Compound; Symmetry; Functional; Result
RbMoTeO6; P312, no. 149; DFT-r2SCAN; "unit cell volume 151.8 Å³; number of atoms in the cell 9; volume per atom 16.87 Å³"
NbW3; Fm-3m, no. 225; DFT-r2SCAN; conventional cell volume (Z = 4) 259.7 Å³
LiSbTeO6; P-31c, no. 163; DFT-r2SCAN; "cell volume 219.8 Å³; number of atoms in the cell 18"
Nb3CoAl3Si2; P-62m; DFT-r2SCAN; cell volume V (9 atoms) 131.5 Å³
Cd2BeO3; P63/mcm, no. 193; DFT-r2SCAN; "volume of the unit cell 139.2 Å³; number of formula units Z 2"
VPd2Cu; I4/mmm, no. 139; DFT-PBEsol; unit cell volume (8 atoms) 106.7 Å³
BaCdSb2; I4/mmm; r2SCAN+rVV10; "cell volume V 508.0 Å³; number of formula units Z 4"
TiWPtSi3; Amm2, no. 38; PET-OMat-S (machine-learned potential); unit-cell volume (Z = 2) 176.1 Å³
Cd4Te3Se; Cm, no. 8; Stillinger-Weber (force field); "cell volume V 517.3 Å³; number of formula units Z 2"
LaZnPS; R-3m, no. 166; DFT-PBEsol; "volume of the unit cell (hexagonal axes, Z = 6) 534.8 Å³; volume per atom 22.29 Å³"
Cu12Fe17RuO40; C2/m, no. 12; DFT-r2SCAN; "unit cell volume 1469 Å³; number of atoms in the cell 140"
Al3Ga3WO12; R3, no. 146; PET-OMAD-S (machine-learned potential); "unit cell volume (hexagonal axes) 544.1 Å³; number of atoms in the cell 57"